DFT results

* molybdenum sulfide selenide [P-6m2, #187], hole transport: r²SCAN with spin–orbit coupling (remark: The undoped crystal's own electrons and holes change the coefficient by 10 μV/K or more up to 10¹⁸ per cm³ at 600 K and up to 10¹⁹ at 900 K, and the second set's often at heavier doping and lower temperature too. Those values hang on the gap, and on giving electrons and holes the same relaxation time. r2SCAN usually makes a gap too narrow. HSE06 gives these bands a gap of 0.97 eV) Seebeck coefficient at 900 K (doping 1e+19 per cm³) 357 μV/K, Seebeck coefficient at 900 K (doping 1e+20 per cm³) 281 μV/K, Seebeck coefficient at 900 K (doping 1e+21 per cm³) 124 μV/K
* SrAgAsS4 [I-4]: r2SCAN formation energy -0.74 eV/atom
* orthorhombic Ba<sub>2</sub>ZnAs<sub>2</sub>(010)/rhombohedral KPrTe<sub>2</sub>(10-14) heterointerface: r²SCAN+rVV10 with HSE06 band edges (remark: 4f levels left out) valence offset (film less substrate) 0.55 eV, conduction offset (film less substrate) 0.07 eV
* Mg<sub>5</sub>SeS<sub>4</sub> [I4/mmm, #139]: r2SCAN bulk modulus 76 GPa
* Cr<sub>4</sub>OF<sub>11</sub> [P1, #1]: r²SCAN+U bulk over shear modulus 0.99, longitudinal sound speed 5.49 km/s, transverse sound speed 3.60 km/s, mean sound speed 3.94 km/s, Debye temperature 521 K, minimum lattice thermal conductivity 1.4 W/(m K)
* Ca<sub>2</sub>CrSbO<sub>6</sub> [P2<sub>1</sub>/m, #11], 300 K: r²SCAN+U cubic forces at classical thermal displacements percent of harmonic 15, four phonon percent of heat carrying phonons scattering 9, tunnelling percent of conductivity 7
* LiPaO<sub>3</sub> [Pnma, #62]: r2SCAN electron mass (along b) 8.2 m_e, electron mass (along c) 8.6 m_e, electron mass (along a) 14 m_e
* ZrRhPdAg [Pmmm, #47]: HSE06 lowest optical phonon at the zone centre (negative if imaginary) 116.2 cm⁻¹
* CdAg<sub>2</sub>ZrS<sub>4</sub> [I-4, #82], at the lattice parameters of CdAg<sub>2</sub>TiS<sub>4</sub>: r2SCAN (remark: without LO-TO splitting) highest zone-center phonon frequency 378 cm-1
* amorphous La56Al44 oxynitride with 30% N: r²SCAN+rVV10 (remark: a learned potential made the glass) density 5.27 g/cm³
* Li2O [Fm-3m], (111) surface, ending in Li over O: r2SCAN surface energy 0.66 J/m2
* Li<sub>3</sub>CaCoN<sub>3</sub> [R-3, #148]: r2SCAN net magnetic moment 0.50 μB/atom
* tetragonal SnHgK₂Te₄ [No. 121]: r²SCAN+rVV10 distance to the next valence band 0.04 eV
* Ti3Ni4Bi2Sb2 [I-42m]: r2SCAN (remark: without LO-TO splitting) highest zone-center phonon frequency 274 cm-1
* Cs<sub>3</sub>Pu<sub>2</sub>Cl<sub>9</sub> [R-3c, #167]: r²SCAN+U other spins edge below the valence band top 1.76 eV, other spins edge above the conduction band bottom 1.57 eV
* Ca<sub>2</sub>CuZn<sub>5</sub> [Cmcm, #63]: r2SCAN mean Bader basin volume (Ca) 14.4 Å³, mean Bader basin volume (Cu) 25.0 Å³, mean Bader basin volume (Zn) 19.8 Å³